Calculated properties

Formula & Space group & Theory & Result \\
\hline
orthorhombic Mn5Ge2 & Ibam & r²SCAN & mean on site force constant (Mn) 100 N/m; mean on site force constant (Ge) 138 N/m \\
BaAl2Se2S2 & Cccm & r2SCAN+rVV10 & mean on site force constant (Ba) 65 N/m; mean on site force constant (Al) 196 N/m; mean on site force constant (Se) 128 N/m; mean on site force constant (S) 137 N/m \\
RbC4O2N2H3S & C2/m & r²SCAN & mean on site force constant (Rb) 25 N/m; mean on site force constant (C) 798 N/m; mean on site force constant (O) 397 N/m; mean on site force constant (N) 794 N/m; mean on site force constant (H) 231 N/m; mean on site force constant (S) 201 N/m \\
monoclinic AgCd2GaSe2S2 & Cm & r2SCAN+rVV10 & mean on site force constant (Ag) 45 N/m; mean on site force constant (Cd) 103 N/m; mean on site force constant (Ga) 139 N/m; mean on site force constant (Se) 134 N/m; mean on site force constant (S) 120 N/m \\
NaCu(SO4)F & C2/c & r²SCAN & mean on site force constant (Na) 42 N/m; mean on site force constant (Cu) 226 N/m; mean on site force constant (S) 1195 N/m; mean on site force constant (O) 352 N/m; mean on site force constant (F) 149 N/m \\
monoclinic Ba2CaF8 & Cm & r²SCAN & mean on site force constant (Ba) 107 N/m; mean on site force constant (Ca) 117 N/m; mean on site force constant (F) 62 N/m \\
Rb6HgS4 & P63mc & r2SCAN+rVV10 & mean on site force constant (Rb) 33 N/m; mean on site force constant (Hg) 65 N/m; mean on site force constant (S) 60 N/m \\
Ba3InCl3F6 & P63/m & r²SCAN & mean on site force constant (Ba) 89 N/m; mean on site force constant (In) 322 N/m; mean on site force constant (Cl) 48 N/m; mean on site force constant (F) 90 N/m \\
CuAuAl2O4 & P-6m2 & r²SCAN & mean on site force constant (Cu) 171 N/m; mean on site force constant (Au) 200 N/m; mean on site force constant (Al) 312 N/m; mean on site force constant (O) 272 N/m \\
monoclinic LiAlCl4 & P2_1/c & r²SCAN & mean on site force constant (Li) 21 N/m; mean on site force constant (Al) 268 N/m; mean on site force constant (Cl) 92 N/m \\
trigonal LaScTeO6 & P-31c & r²SCAN & mean on site force constant (La) 145 N/m; mean on site force constant (Sc) 274 N/m; mean on site force constant (Te) 747 N/m; mean on site force constant (O) 210 N/m \\
monoclinic LiScP2O7 & P2_1 & r²SCAN & mean on site force constant (Li) 56 N/m; mean on site force constant (Sc) 280 N/m; mean on site force constant (P) 1030 N/m; mean on site force constant (O) 367 N/m \\